Calculated properties

[a learned potential, quasi-harmonic to first order, on a structure that the potential relaxed and DFT didn't] In3Ni2 (space group P-3m1): mean linear thermal expansion at 300 K by a learned potential = 13.9 10⁻⁶/K, mean linear thermal expansion from 300 to 1000 K by a learned potential = 14.3 10⁻⁶/K, mean Grüneisen parameter at 300 K by a learned potential = 1.95, thermal pressure coefficient at 300 K by a learned potential = 4.43 MPa/K, thermal expansion along a at 300 K by a learned potential = 15.5 10⁻⁶/K, thermal expansion along b at 300 K by a learned potential = 15.5 10⁻⁶/K
[a learned potential, quasi-harmonic to first order, on a structure that the potential relaxed and DFT didn't] BSi3Zr5 (space group P6_3/mcm): mean linear thermal expansion at 300 K by a learned potential = 7.2 10⁻⁶/K, mean linear thermal expansion from 300 to 1000 K by a learned potential = 7.8 10⁻⁶/K, mean Grüneisen parameter at 300 K by a learned potential = 1.50, thermal pressure coefficient at 300 K by a learned potential = 3.15 MPa/K, thermal expansion along a at 300 K by a learned potential = 5.4 10⁻⁶/K, thermal expansion along b at 300 K by a learned potential = 5.4 10⁻⁶/K
[a learned potential, quasi-harmonic to first order, on a structure that the potential relaxed and DFT didn't] Ca3NNa (space group P6_3/mmc): mean linear thermal expansion at 300 K by a learned potential = 17.3 10⁻⁶/K, mean linear thermal expansion from 300 to 1000 K by a learned potential = 18.1 10⁻⁶/K, mean Grüneisen parameter at 300 K by a learned potential = 0.82, thermal pressure coefficient at 300 K by a learned potential = 1.05 MPa/K, thermal expansion along a at 300 K by a learned potential = 17.7 10⁻⁶/K, thermal expansion along b at 300 K by a learned potential = 17.7 10⁻⁶/K
[a learned potential, quasi-harmonic to first order, on a structure that the potential relaxed and DFT didn't] GeMoO8Sm2 (space group I-4m2): mean linear thermal expansion at 300 K by a learned potential = 1.7 10⁻⁶/K, mean linear thermal expansion from 300 to 1000 K by a learned potential = 2.5 10⁻⁶/K, mean Grüneisen parameter at 300 K by a learned potential = 0.29, thermal pressure coefficient at 300 K by a learned potential = 0.65 MPa/K, thermal expansion along a at 300 K by a learned potential = -1.3 10⁻⁶/K, thermal expansion along b at 300 K by a learned potential = -1.3 10⁻⁶/K
[PET-MAD, quasi-harmonic to first order (on a structure that the potential relaxed and DFT didn't)] LaOOsP (space group P4/nmm): mean linear thermal expansion at 300 K by a learned potential = 6.8 10⁻⁶/K, mean linear thermal expansion from 300 to 1000 K by a learned potential = 7.3 10⁻⁶/K, mean Grüneisen parameter at 300 K by a learned potential = 1.08, thermal expansion along a at 300 K by a learned potential = 8.2 10⁻⁶/K, thermal expansion along b at 300 K by a learned potential = 8.2 10⁻⁶/K, thermal expansion along c at 300 K by a learned potential = 3.9 10⁻⁶/K
[a learned potential, quasi-harmonic to first order, on a structure that the potential relaxed and DFT didn't] MgPd6PbB (space group P4/nmm): mean linear thermal expansion at 300 K by a learned potential = 11.6 10⁻⁶/K, mean linear thermal expansion from 300 to 1000 K by a learned potential = 12.2 10⁻⁶/K, mean Grüneisen parameter at 300 K by a learned potential = 2.12, thermal pressure coefficient at 300 K by a learned potential = 5.43 MPa/K, thermal expansion along a at 300 K by a learned potential = 11.6 10⁻⁶/K, thermal expansion along b at 300 K by a learned potential = 11.6 10⁻⁶/K
[a learned potential, quasi-harmonic to first order, on a structure that the potential relaxed and DFT didn't] SnY (space group P6_3/mmc): mean linear thermal expansion at 300 K by a learned potential = 10.9 10⁻⁶/K, mean Grüneisen parameter at 300 K by a learned potential = 1.55, thermal pressure coefficient at 300 K by a learned potential = 2.10 MPa/K, thermal expansion along a at 300 K by a learned potential = 6.9 10⁻⁶/K, thermal expansion along b at 300 K by a learned potential = 6.9 10⁻⁶/K, thermal expansion along c at 300 K by a learned potential = 19.0 10⁻⁶/K
[PET-OMat, quasi-harmonic to first order, on a structure that the potential relaxed and DFT didn't] AlCRe2Tb (space group Cmcm): mean linear thermal expansion at 300 K by a learned potential = 6.6 10⁻⁶/K, thermal expansion along a at 300 K by a learned potential = 33.8 10⁻⁶/K, thermal expansion along b at 300 K by a learned potential = -4.0 10⁻⁶/K, thermal expansion along c at 300 K by a learned potential = -10.1 10⁻⁶/K
[PET-OMat, quasi-harmonic to first order (on a structure that the potential relaxed and DFT didn't)] GeNiO5Zn2 (space group Cm): mean linear thermal expansion at 300 K by a learned potential = 10.6 10⁻⁶/K, mean linear thermal expansion from 300 to 1000 K by a learned potential = 12.2 10⁻⁶/K, mean Grüneisen parameter at 300 K by a learned potential = 1.43
[PET-OMAD, quasi-harmonic to first order (on a structure that the potential relaxed and DFT didn't)] B2BaO6Zr (space group R-3): mean linear thermal expansion at 300 K by a learned potential = 10.0 10⁻⁶/K, mean Grüneisen parameter at 300 K by a learned potential = 1.06, thermal expansion along a at 300 K by a learned potential = -5.8 10⁻⁶/K, thermal expansion along b at 300 K by a learned potential = -5.8 10⁻⁶/K, thermal expansion along c at 300 K by a learned potential = 41.7 10⁻⁶/K
[a learned potential, quasi-harmonic to first order, on a structure that the potential relaxed and DFT didn't] B2Fe2Mo (space group Pmc2_1): mean linear thermal expansion at 300 K by a learned potential = 6.5 10⁻⁶/K, mean linear thermal expansion from 300 to 1000 K by a learned potential = 7.7 10⁻⁶/K, mean Grüneisen parameter at 300 K by a learned potential = 1.42, thermal pressure coefficient at 300 K by a learned potential = 4.77 MPa/K, thermal expansion along a at 300 K by a learned potential = 7.9 10⁻⁶/K, thermal expansion along b at 300 K by a learned potential = 5.6 10⁻⁶/K
[PET-MAD, quasi-harmonic to first order (on a structure that the potential relaxed and DFT didn't)] AlB2Ti2 (space group P-6m2): mean linear thermal expansion at 300 K by a learned potential = 10.1 10⁻⁶/K, mean linear thermal expansion from 300 to 1000 K by a learned potential = 12.0 10⁻⁶/K, thermal expansion along a at 300 K by a learned potential = 9.8 10⁻⁶/K, thermal expansion along b at 300 K by a learned potential = 9.8 10⁻⁶/K, thermal expansion along c at 300 K by a learned potential = 10.7 10⁻⁶/K
[a learned potential, quasi-harmonic to first order, on a structure that the potential relaxed and DFT didn't] B2BeIr5Mg2 (space group P4/mbm): mean linear thermal expansion at 300 K by a learned potential = 7.8 10⁻⁶/K, mean linear thermal expansion from 300 to 1000 K by a learned potential = 8.7 10⁻⁶/K, mean Grüneisen parameter at 300 K by a learned potential = 1.89, thermal pressure coefficient at 300 K by a learned potential = 5.48 MPa/K, thermal expansion along a at 300 K by a learned potential = 7.9 10⁻⁶/K, thermal expansion along b at 300 K by a learned potential = 7.9 10⁻⁶/K
[a learned potential, quasi-harmonic to first order, on a structure that the potential relaxed and DFT didn't] MnNi3O4 (space group Cmmm): mean linear thermal expansion at 300 K by a learned potential = 10.1 10⁻⁶/K, mean linear thermal expansion from 300 to 1000 K by a learned potential = 11.7 10⁻⁶/K, mean Grüneisen parameter at 300 K by a learned potential = 1.65, thermal pressure coefficient at 300 K by a learned potential = 5.91 MPa/K, thermal expansion along a at 300 K by a learned potential = 9.6 10⁻⁶/K, thermal expansion along b at 300 K by a learned potential = 10.4 10⁻⁶/K
[a learned potential, quasi-harmonic to first order, on a structure that the potential relaxed and DFT didn't] AgCaSn (space group Pnma): mean linear thermal expansion at 300 K by a learned potential = 16.0 10⁻⁶/K, mean Grüneisen parameter at 300 K by a learned potential = 1.61, thermal pressure coefficient at 300 K by a learned potential = 2.69 MPa/K, thermal expansion along a at 300 K by a learned potential = 19.1 10⁻⁶/K, thermal expansion along b at 300 K by a learned potential = 13.4 10⁻⁶/K, thermal expansion along c at 300 K by a learned potential = 15.7 10⁻⁶/K
[PET-OMAD, quasi-harmonic to first order (on a structure that the potential relaxed and DFT didn't)] GeSiTcY (space group Cmcm): mean linear thermal expansion at 300 K by a learned potential = 9.8 10⁻⁶/K, mean Grüneisen parameter at 300 K by a learned potential = 1.54, thermal expansion along a at 300 K by a learned potential = 20.7 10⁻⁶/K, thermal expansion along b at 300 K by a learned potential = 2.0 10⁻⁶/K, thermal expansion along c at 300 K by a learned potential = 6.7 10⁻⁶/K
[a learned potential, quasi-harmonic to first order, on a structure that the potential relaxed and DFT didn't] Li2CoCrO4 (space group P2/m): mean linear thermal expansion at 300 K by a learned potential = 11.9 10⁻⁶/K, mean linear thermal expansion from 300 to 1000 K by a learned potential = 14.5 10⁻⁶/K, mean Grüneisen parameter at 300 K by a learned potential = 1.43, thermal pressure coefficient at 300 K by a learned potential = 5.09 MPa/K
[PET-OMAD, quasi-harmonic to first order (on a structure that the potential relaxed and DFT didn't)] Ca2Cu2PdZn4 (space group C2/m): mean linear thermal expansion at 300 K by a learned potential = 12.6 10⁻⁶/K, mean linear thermal expansion from 300 to 1000 K by a learned potential = 13.0 10⁻⁶/K, mean Grüneisen parameter at 300 K by a learned potential = 1.19
[PET-MAD, quasi-harmonic to first order (on a structure that the potential relaxed and DFT didn't)] Ba(OH)2·H2O (space group Pm): mean linear thermal expansion at 300 K by a learned potential = 18.7 10⁻⁶/K, mean Grüneisen parameter at 300 K by a learned potential = 0.96
[a learned potential, quasi-harmonic to first order, on a structure that the potential relaxed and DFT didn't] Ag2GdMg (space group Fm-3m): mean linear thermal expansion at 300 K by a learned potential = 15.1 10⁻⁶/K, mean linear thermal expansion from 300 to 1000 K by a learned potential = 15.4 10⁻⁶/K, mean Grüneisen parameter at 300 K by a learned potential = 1.65, thermal pressure coefficient at 300 K by a learned potential = 3.13 MPa/K, thermal expansion along a at 300 K by a learned potential = 15.1 10⁻⁶/K, thermal expansion along b at 300 K by a learned potential = 15.1 10⁻⁶/K
[a learned potential, quasi-harmonic to first order, on a structure that the potential relaxed and DFT didn't] AsZr (space group P6_3/mmc): mean linear thermal expansion at 300 K by a learned potential = 7.7 10⁻⁶/K, mean linear thermal expansion from 300 to 1000 K by a learned potential = 8.1 10⁻⁶/K, mean Grüneisen parameter at 300 K by a learned potential = 1.57, thermal pressure coefficient at 300 K by a learned potential = 3.02 MPa/K, thermal expansion along a at 300 K by a learned potential = 7.9 10⁻⁶/K, thermal expansion along b at 300 K by a learned potential = 7.9 10⁻⁶/K
[a learned potential, quasi-harmonic to first order, on a structure that the potential relaxed and DFT didn't] B3CNb5 (space group Cmcm): mean linear thermal expansion at 300 K by a learned potential = 5.1 10⁻⁶/K, mean linear thermal expansion from 300 to 1000 K by a learned potential = 6.2 10⁻⁶/K, mean Grüneisen parameter at 300 K by a learned potential = 1.54, thermal pressure coefficient at 300 K by a learned potential = 3.94 MPa/K, thermal expansion along a at 300 K by a learned potential = 3.9 10⁻⁶/K, thermal expansion along b at 300 K by a learned potential = 8.4 10⁻⁶/K
[a learned potential, quasi-harmonic to first order, on a structure that the potential relaxed and DFT didn't] Co3MnO4 (space group Cmmm): mean linear thermal expansion at 300 K by a learned potential = 10.6 10⁻⁶/K, mean linear thermal expansion from 300 to 1000 K by a learned potential = 12.0 10⁻⁶/K, mean Grüneisen parameter at 300 K by a learned potential = 1.61, thermal pressure coefficient at 300 K by a learned potential = 5.68 MPa/K, thermal expansion along a at 300 K by a learned potential = 10.8 10⁻⁶/K, thermal expansion along b at 300 K by a learned potential = 9.9 10⁻⁶/K
[PET-OMat, quasi-harmonic to first order, on a structure that the potential relaxed and DFT didn't] BLaRhSi2 (space group I4mm): mean linear thermal expansion at 300 K by a learned potential = 14.3 10⁻⁶/K, mean Grüneisen parameter at 300 K by a learned potential = 2.19, thermal pressure coefficient at 300 K by a learned potential = 5.07 MPa/K, thermal expansion along a at 300 K by a learned potential = 20.8 10⁻⁶/K, thermal expansion along b at 300 K by a learned potential = 20.8 10⁻⁶/K, thermal expansion along c at 300 K by a learned potential = 1.2 10⁻⁶/K
[a learned potential, quasi-harmonic to first order, on a structure that the potential relaxed and DFT didn't] Dy2HgSn (space group Fm-3m): mean linear thermal expansion at 300 K by a learned potential = 15.0 10⁻⁶/K, mean linear thermal expansion from 300 to 1000 K by a learned potential = 15.2 10⁻⁶/K, mean Grüneisen parameter at 300 K by a learned potential = 1.96, thermal pressure coefficient at 300 K by a learned potential = 3.18 MPa/K, thermal expansion along a at 300 K by a learned potential = 15.0 10⁻⁶/K, thermal expansion along b at 300 K by a learned potential = 15.0 10⁻⁶/K
[PET-OMat, quasi-harmonic to first order (on a structure that the potential relaxed and DFT didn't)] As2BeSi2 (space group I4_1/amd): mean linear thermal expansion at 300 K by a learned potential = 4.0 10⁻⁶/K, mean linear thermal expansion from 300 to 1000 K by a learned potential = 5.2 10⁻⁶/K, mean Grüneisen parameter at 300 K by a learned potential = 0.51, thermal expansion along a at 300 K by a learned potential = 2.7 10⁻⁶/K, thermal expansion along b at 300 K by a learned potential = 2.7 10⁻⁶/K, thermal expansion along c at 300 K by a learned potential = 6.4 10⁻⁶/K
[PET-OMat, quasi-harmonic to first order (on a structure that the potential relaxed and DFT didn't)] Bi2Na3Nd (space group P-3m1): mean linear thermal expansion at 300 K by a learned potential = 34.5 10⁻⁶/K, mean Grüneisen parameter at 300 K by a learned potential = 2.11, thermal expansion along a at 300 K by a learned potential = 28.8 10⁻⁶/K, thermal expansion along b at 300 K by a learned potential = 28.8 10⁻⁶/K, thermal expansion along c at 300 K by a learned potential = 45.7 10⁻⁶/K
[PET-OMAD, quasi-harmonic to first order (on a structure that the potential relaxed and DFT didn't)] LiZn2BO4 (space group Pc): mean linear thermal expansion at 300 K by a learned potential = 7.0 10⁻⁶/K, mean linear thermal expansion from 300 to 1000 K by a learned potential = 9.6 10⁻⁶/K, mean Grüneisen parameter at 300 K by a learned potential = 0.93
[a learned potential, quasi-harmonic to first order, on a structure that the potential relaxed and DFT didn't] Dy3Hg2Sn2Tl (space group Cmcm): mean linear thermal expansion at 300 K by a learned potential = 15.6 10⁻⁶/K, mean linear thermal expansion from 300 to 1000 K by a learned potential = 15.7 10⁻⁶/K, mean Grüneisen parameter at 300 K by a learned potential = 1.90, thermal pressure coefficient at 300 K by a learned potential = 3.13 MPa/K, thermal expansion along a at 300 K by a learned potential = 17.3 10⁻⁶/K, thermal expansion along b at 300 K by a learned potential = 17.4 10⁻⁶/K
[PET-OMat, quasi-harmonic to first order (on a structure that the potential relaxed and DFT didn't)] F3MnO3W (space group P1): mean linear thermal expansion at 300 K by a learned potential = 14.7 10⁻⁶/K, mean linear thermal expansion from 300 to 1000 K by a learned potential = 16.0 10⁻⁶/K, mean Grüneisen parameter at 300 K by a learned potential = 0.57
[a learned potential, quasi-harmonic to first order, on a structure that the potential relaxed and DFT didn't] YGe (space group Pnma): mean linear thermal expansion at 300 K by a learned potential = 9.0 10⁻⁶/K, mean linear thermal expansion from 300 to 1000 K by a learned potential = 9.3 10⁻⁶/K, mean Grüneisen parameter at 300 K by a learned potential = 1.26, thermal pressure coefficient at 300 K by a learned potential = 2.00 MPa/K, thermal expansion along a at 300 K by a learned potential = 8.6 10⁻⁶/K, thermal expansion along b at 300 K by a learned potential = 10.7 10⁻⁶/K
[PET-OMAD, quasi-harmonic to first order (on a structure that the potential relaxed and DFT didn't)] Mg3O6Te (space group R-3): mean linear thermal expansion at 300 K by a learned potential = 9.9 10⁻⁶/K, mean linear thermal expansion from 300 to 1000 K by a learned potential = 11.9 10⁻⁶/K, thermal expansion along a at 300 K by a learned potential = 10.6 10⁻⁶/K, thermal expansion along b at 300 K by a learned potential = 10.6 10⁻⁶/K, thermal expansion along c at 300 K by a learned potential = 8.5 10⁻⁶/K